Simulation summary

Crystal; Symmetry; System; Theory; Result
CsRbTlBr3; P21/m; -; r2SCAN+rVV10; "average Bader volume per Cs atom 39.4 Å^3; average Bader volume per Rb atom 29.3 Å^3; average Bader volume per Tl atom 35.5 Å^3; average Bader volume per Br atom 44.4 Å^3"
CaNi3ZnAl; P2/m; -1.5% uniaxial strain along [100]; LDA; "mean density of states in a window of roughly ±0.2 eV centred on EF 0.543 states/eV per atom; energy difference ΔE with respect to the unstrained lattice 1.721 meV per atom; uniaxial stress (+ tensile, − compressive) -2.679 GPa"
CsRbCdSnTe₄; Fdd2; -; evGW0 from r2SCAN; minimum direct band gap (evGW0) 2.19 eV
ScMn2Si2; I4/mmm; -; r²SCAN; "abs(CQ) for Mn 18.1 MHz; max. NQR freq. (Mn) 5.42 MHz; electric field gradient (EFG) Vzz at silicon nuclei 0.63 ×10²¹ V/m²; η of the EFG at Si 0.00"